r²SCAN+rVV10 run on a-B–Al–Si–O (19.6 at.% B, 11.2 at.% Al, 7.7 at.% Si and 61.5 at.% O) (remark: a learned potential made the glass; this method failed its lab check; its conductivities tend to be low) finished: κ_AF(100 K) = 0.384 W/m-K, κ_AF(150 K) = 0.529 W/m-K, κ_AF(200 K) = 0.635 W/m-K, κ_AF(250 K) = 0.714 W/m-K, κ_AF(400 K) = 0.862 W/m-K, κ_AF(500 K) = 0.920 W/m-K